Calculated properties

When orthorhombic Hf2In3NbTi6 (Cmmm) is calculated with r²SCAN, the electronic DOS in a window of about ±0.4 eV centered on the Fermi energy is 1.133 states/eV per atom, the maximum zone-centre vibrational frequency of the computational cell is 250.7 cm⁻¹ and the ΔE_mix vs. P4/mmm Ti2NbIn and P4/mmm Ti2HfIn is 7.625 meV per atom.
When p-type transport in monoclinic Ag2BiScSe4 (P2/m) is calculated with HSE06+SOC, the Seebeck coefficient at 300 K and a carrier concentration of 1e+18 cm⁻³ is 337 uV/K, the Seebeck coefficient at 300 K and a carrier concentration of 1e+19 cm⁻³ is 162 uV/K, the Seebeck coefficient at 300 K and a carrier concentration of 1e+20 cm⁻³ is 64 uV/K and the Seebeck coefficient at 300 K and a carrier concentration of 1e+21 cm⁻³ is 41 uV/K.